Calculated properties

rhombohedral Zn₂SeS (R3m) by HSE06 -> unit cell volume (hexagonal axes) 257.7 Å³, number of formula units Z 3
rhombohedral LaYO₃ (R3̄c) by MACE-MPA-0 (machine-learned potential) -> unit-cell volume (hexagonal axes, Z = 6) 472.8 Å³
trigonal RaNi₂F₆ (P3̄1m) by r²SCAN+U -> unit-cell volume 142.3 Å³, number of atoms in the cell 9
tetragonal Zr₂MoN₃ (I4/mmm) by PBE -> unit cell volume (12 atoms) 139.1 Å³, volume per atom 11.60 Å³
monoclinic CaCO₂(SO₄) (C2/c) by r2SCAN -> volume of the unit cell (Z = 4) 545.4 Å³, volume per atom 15.15 Å³
hexagonal Ti₆CuAlGa (P6̄) by BEEF-vdW -> conventional cell volume (Z = 1) 147.8 Å³
cubic SmBi₃ (Im3̄m) by r²SCAN+rVV10 -> conventional cell volume 276.4 Å³, number of formula units Z 2
monoclinic Cd₂STe (C2/m) by PBE -> volume of the conventional unit cell 608.2 Å³, number of formula units Z 6
Fe5Si2B (I4/mcm) by PBEsol -> conventional cell volume 320.6 Å³, number of atoms in the cell 32
cubic HfB₁₂ (Fm3̄m) by r2SCAN -> unit cell volume (52 atoms) 400.9 Å³
tetragonal Au₅Li₄ (I4/mmm) by PET-OMat-S (machine-learned potential) -> cell volume 301.4 Å³, number of atoms in the cell 18
hexagonal LiPbN (P6₃mc) by PBEsol -> cell volume (Z = 2) 99.63 Å³, volume per atom 16.61 Å³
orthorhombic Sr₂WO₅ (Pna2₁) by r²SCAN+U -> unit cell volume 440.6 Å³, number of atoms in the cell 32, volume per atom 13.77 Å³
tetragonal Y₃IrZn₂ (P4/mmm) by BEEF-vdW -> volume of the conventional unit cell (6 atoms) 132.9 Å³
tetragonal CmAsTe (I4/mmm) by r²SCAN+rVV10 -> volume of the unit cell (12 atoms) 308.4 Å³
monoclinic C₄H₂N₄S₄ (C2/c) by PET-OMat-S+D3(BJ) (machine-learned potential) -> unit cell volume 807.9 Å³, number of atoms in the cell 56